Computed values

Within r2SCAN, a neutral scandium antisite on the palladium site in trigonal scandium palladium phosphide (ScPdP) (space group P31m) (27-atom supercell) is found to have a density of states N(E) averaged over approximately E$_F$ ± 0.4 eV of 0.380 states/eV per atom.

HfTiSe3Te (space group P3m1) was studied in HSE12 (remark: doubtful), where its density of states N(E) averaged over approximately E$_F$ ± 0.4 eV equals 0.194 states/eV per atom.

Lu substituting for Y in YHfCo4 (space group F-43m) (1 in 4) was studied in PBEsol, where its density of states N(E) averaged over approximately E$_F$ ± 0.4 eV equals 1.243 states/eV per atom, its spin polarization ratio near the Fermi energy equals -37.94 % and its highest spin magnetic moment among all atomic sites equals 0.839 Bohr magnetons.

Within HSE06, a selenium substitutional on molybdenum in orthorhombic MoP$_2$ (molybdenum diphosphide) (space group Cmc2$_1$) (site fraction 1/12) is found to have a density of states N(E) averaged over approximately E$_F$ ± 0.4 eV of 0.116 states/eV per atom.

A neutral carbon interstitial defect in monoclinic yttrium germanide (YGe) (space group C2/c) (32-atom supercell) was studied in HISS, where its density of states N(E) averaged over approximately E$_F$ ± 0.4 eV equals 0.438 states/eV per atom.

Within LDA, a neutral yttrium antisite on the nickel site in hexagonal intermetallic Y$_5$NiPb$_3$ (space group P6$_3$/mcm) (36-atom supercell) is found to have a density of states N(E) averaged over approximately E$_F$ ± 0.4 eV of 0.811 states/eV per atom.

A chlorine substitutional on carbon (site 1 of 4) in rhombohedral ordered Ta$_{0.875}$Nb$_{0.125}$C (space group R$\bar{3}$m) (12.5% Cl doping) was studied in HISS, where its density of states N(E) averaged over approximately E$_F$ ± 0.4 eV equals 0.239 states/eV per atom.

Within r2SCAN+SOC, a zinc substitutional on aluminum (site 5 of 5) in monoclinic intermetallic Ni$_2$Al$_9$ (space group P2$_1$/c) (site fraction 1/36) is found to have a density of states N(E) averaged over approximately E$_F$ ± 0.4 eV of 0.304 states/eV per atom.

CrIr5RhPd (space group P4/mmm) was studied in PBEsol, where its density of states N(E) averaged over approximately E$_F$ ± 0.4 eV equals 1.010 states/eV per atom, its spin polarization ratio near the Fermi energy equals 7.63 %, its highest spin magnetic moment among all atomic sites equals 0.731 Bohr magnetons and its formation energy referenced to the P4/mmm phases of CrRh$_6$Pd and CrIr$_6$Pd equals 10.81 meV/atom.

orthorhombic ZrGe$_2$ (zirconium digermanide) (space group Fddd) was studied in SCAN, where its density of states N(E) averaged over approximately E$_F$ ± 0.4 eV equals 0.338 states/eV per atom.

SrAg2AuGa4 (space group I4/mmm) (+2.4% uniaxial strain along [001]) was studied in PBEsol, where its density of states N(E) averaged over approximately E$_F$ ± 0.4 eV equals 0.379 states/eV per atom and its uniaxial stress (tension positive) equals 1.019 GPa.

tetragonal yttrium scandium zirconium antimonide (YSc$_2$ZrSb$_2$) (space group I4mm) was studied in HSE06, where its density of states N(E) averaged over approximately E$_F$ ± 0.4 eV equals 0.602 states/eV per atom.